| Compound | Space group | Functional | Position of the reflectivity dip [nm] | Reflectivity at the dip wavelength [%] |
|---|---|---|---|---|
| strontium rhodium germanide (SrRhGe2) | Cmcm | r2SCAN | 400 | 33 |
| lanthanum silver silicide (La3Ag4Si4) | Immm | r2SCAN | 740 | 42 |
| barium calcium zinc germanide (BaCaZn2Ge2) | P-3m1 | r2SCAN | 410 | 37 |
| Sc6AsTe3Se2 | C2/m | r2SCAN | 510 | 23 |
| ZrV2Mo intermetallic | Immm | r2SCAN | 540 | 53 |
| Ag2PS5 | Cm | r²SCAN+rVV10 | 480 | 17 |
| strontium phosphide (Sr4P) | Pm-3m | r²SCAN+rVV10 | 630 | 29 |
| cesium scandium telluride (Cs2ScTe3) | Cmcm | r²SCAN+rVV10 | 570 | 16 |
| rock-salt europium(II) telluride | - | r²SCAN+rVV10 | 740 | 18 |
| La2Ir3CuAs4 | P-4m2 | r2SCAN | 510 | 35 |
| Sr2Ag3Ga intermetallic | Pmm2 | r2SCAN | 670 | 57 |
| Sc2HfRh3Si3 | Amm2 | r2SCAN | 490 | 45 |